First-principles data

Sr3GaHO4 (space group I4/mcm); r²SCAN; E_hull 0.0 meV atom⁻¹; E_coh 4.87 eV/atom; mass per unit volume 5.09 g cm⁻³
C6H8Cl2N4S2 (space group P2_1/c); r2SCAN+rVV10; E_hull 169 meV atom⁻¹; E_coh 4.44 eV/atom; mass per unit volume 1.80 g cm⁻³